Within r2SCAN, Pb2ZrSnO6 [R3] is found to have an E_f of -2.21 eV/atom.
V3In [P4/mmm] (with the lattice vectors of Nb3In) was studied in r2SCAN, where its D(E) averaged from about 0.2 eV below to about 0.2 eV above EF equals 1.277 states/eV per atom and its average Fermi velocity equals 1.802 10⁵ m/s.
Ca2Pt3Sn [R-3m] was studied in r2SCAN, where its ρλ along the worst axis equals 18.8 ×10⁻¹⁶ Ω m².
Within HSE06 + spin-orbit coupling, electrons in In2Sn2O7 [Fd-3m] is found to have a Seebeck coefficient S at T = 900 K and doping concentration 1e+18 cm⁻³ of -435 μV/K, a Seebeck coefficient S at T = 900 K and doping concentration 1e+19 cm⁻³ of -243 μV/K and a Seebeck coefficient S at T = 900 K and doping concentration 1e+20 cm⁻³ of -88 μV/K.
Within OFR2, a neutral Si monovacancy in WMn2Si [P4/mmm] (simulation box of 32 atoms) (remark: doubtful: the moment doesn't fit the electron count, so bands are partly filled on this k-mesh) is found to have a total spin moment ms of the cell of 5.037 μ_B and a largest single-site spin moment (m_max) of 0.689 μ_B.
Within HSE06, RbAgC2 [P4/mmm] is found to have a computed band gap Eg of 3.64 eV.
LaKF4 [P4/mmm] was studied in PBEsol+U+D3(BJ), where its Voigt–Reuss–Hill shear modulus equals 31.72 GPa, its Hill Young's modulus EH equals 81.57 GPa, its elastic stiffness c11 equals 133.1 GPa, its elastic stiffness c12 equals 48.31 GPa and its elastic stiffness c13 equals 35.74 GPa.
Within DD-RSH-CAM, an I-for-Se substitution in Sn3GeSe4 [Pm] (Wyckoff site 1a, x = 0.4, y = 0, z = 0.25) is found to have a (+1/0) donor level above the valence band of 0.87 eV and a (+1/0) donor level below the conduction band of 0.00 eV.
Within r²SCAN+rVV10, ScSn2Bi3 [R3m] is found to have a mean atomic volume of 32.9 Å3/atom.
Within LAK, ZrRuSi [Imm2] (remark: doubtful: it includes the strain energy of another functional's geometry) is found to have an E_f of -0.68 eV/atom.
Within r²SCAN+rVV10 and r²SCAN, C10H24CdCl2N4S2 [P-1] is found to have an electron–LO-phonon coupling constant αe of 7.21, a valence-band Fröhlich constant of 9.45 and a mean energy of the longitudinal polar phonons of 26 meV.
Within r²SCAN+U, YbGe2VO7 [P1] is found to have a computed band gap Eg of 0.09 eV.
CaNb2O6 [C2/m] ((001) biaxial strain, ε = -0.5%) was studied in PBEsol, where its static εr equals 15.7. In the lab, unstrained CaNb2O6 (Pbcn) shows a static permittivity of 22.8 (298 K, component 11, at 5-500 kHz).
Within PBEsol, RbAgSb2S4 [C2] is found to have a directionally averaged hole effective mass (harmonic mean) of 0.516 m_e.
KNa4Pd3F12 [Im-3] was studied in r2SCAN, where its minimum palladium–fluorine bond distance d_min equals 1.96 angstrom, its minimum sodium–fluorine bond distance d_min equals 2.25 angstrom and its minimum potassium–fluorine bond distance d_min equals 2.97 angstrom.
CaCdPH [P63mc] was studied in PBEsol+SOC, where its electron effective mass equals 0.44 m_e.
Within r²SCAN+rVV10, cubic CuI (110) grown on tetragonal CdZnTe2 (001) [zincblende (100)] is found to have a work of separation of 0.192 J/m^2, a minimum atom–atom distance between film and substrate of 2.60 angstrom and an interfacial dipole of 0.114 eV.
Within r2SCAN, Rb2ScPu3O12 [C2] is found to have a mean atomic volume of 17.8 Å3/atom.
Within r²SCAN + spin-orbit coupling, KPtAtO6 [P312] is found to have a valence-band spin splitting of 85 meV, a valence-band spin-splitting coefficient α of 0.36 eV Å, a conduction-band spin splitting Δc of 51 meV and a spin-splitting coefficient α for conduction electrons of 0.27 eV Å.
Ag2CdGeS4 [I-42m] was studied in r2SCAN (remark: signs depend on the cell's orientation), where its r41 Pockels coefficient equals 3.31 pm/V and its r63 Pockels coefficient equals 2.66 pm/V.
Within PBEsol+DMFT, TiMo5IrAg [Pmm2] is found to have a computed band gap Eg of 0.00 eV.
Within r2SCAN, Hf6C3O2N [C2/m] is found to have an unscreened Drude ħω_p of 4.98 eV, a minimum principal-axis bare plasma energy ħω_p,min of 3.79 eV, a lowest volume plasmon energy Ep of 19.19 eV, a −Re(ε)/Im(ε) at a wavelength of 633 nm of 0.81, a solar absorptance of an opaque sample of 33 % and a visible transmittance T_vis at a film thickness of 10 nm of 47 %.
Within r2SCAN, Ni2PdB [Cmcm] (remark: metallic, and in good metals electrons carry most of the heat) is found to have a bulk/shear modulus ratio of 3.67, a longitudinal wave speed cL of 5.71 km/s, a transverse sound velocity of 2.55 km/s, a Debye velocity of 2.88 km/s, a TD of 395 K and a glass limit of κ_lat of 1.3 W m⁻¹ K⁻¹.
Within r²SCAN+rVV10 with HSE06 band edges, orthorhombic AgCuS (010) with a fluorite CaF2 (110) overlayer, fit 2 is found to have a valence band lineup (CaF2 measured from AgCuS) of -3.03 eV and a conduction band lineup (CaF2 measured from AgCuS) of 5.34 eV.
Sc3IrCu2Al3 [P-62m] was studied in r2SCAN, where its perceptual lightness L* equals 77, its CIE a* equals -1, its CIELAB b* equals 9 and its C* (CIELAB color) equals 9.
Ca3P3N7 [P2/c] was studied in r2SCAN, where its mean Ca on-site force constant equals 95 N/m, its mean P on-site force constant equals 784 N/m and its mean N on-site force constant equals 385 N/m.
Within r²SCAN+rVV10, Sr2SnBi4 [P-4m2] is found to have an imaginary part of the interband dielectric function at 0.5 eV of 24, an imaginary part of the interband dielectric function at 0.75 eV of 14, an imaginary part of the interband dielectric function at 1 eV of 11, an imaginary part of the interband dielectric function at 1.25 eV of 13, an imaginary part of the interband dielectric function at 1.5 eV of 10 and an imaginary part of the interband dielectric function at 2 eV of 11.
Within r2SCAN, interstitial H at the CoSi2(110)/Si(110) interface (areal density 1.59 × 10¹⁴ cm⁻²) (remark: the contact is strongly strained; an idealized interface; this method failed its lab check) is found to have a ΔE_seg (bulk Si → interface) of -1.69 eV, an interface segregation energy with respect to a bulk-like site in CoSi2 of -0.87 eV and a transfer energy from bulk Si to bulk CoSi2 of -0.82 eV.
BeMnSiO4(OH) [P21/c] was studied in r2SCAN, where its computed band gap Eg equals 1.77 eV.
Ti8GaGe2 [C2/m] was studied in r2SCAN (remark: metallic, and in good metals electrons carry most of the heat), where its bulk/shear modulus ratio equals 2.23, its longitudinal wave speed cL equals 5.76 km/s, its transverse sound velocity equals 3.05 km/s, its Debye velocity equals 3.41 km/s, its TD equals 399 K and its glass limit of κ_lat equals 1.0 W m⁻¹ K⁻¹.
La2AlGe [P21/m] was studied in r2SCAN, where its average QTAIM atomic volume of La equals 26.9 Å³, its average QTAIM atomic volume of Al equals 25.6 Å³ and its average QTAIM atomic volume of Ge equals 33.5 Å³.
Within r2SCAN, La6IrPt2N [P21/c] is found to have a number of electrons in occupied 5d states per Pt atom of 8.9, a Pt 5d-band center vs. EF (occupied states) of -3.43 eV, a number of electrons in occupied 2p states per N atom of 4.0 and a N 2p-band center vs. EF (occupied states) of -2.91 eV.